Calculated properties

K₃NbBr₂Cl₆ (space group C2/m, monoclinic)
functional: r²SCAN+rVV10
m_e* along c: 1.4 m₀
electron effective mass along [010]: 24 m₀
electron effective mass along the a axis: 30 m₀

non-crystalline Co₆₅Cr₂₃Hf₁₂
functional: r2SCAN
remark: a learned potential made the glass
mass per unit volume: 9.401 g/cm^3
E_form: 0.130 eV/atom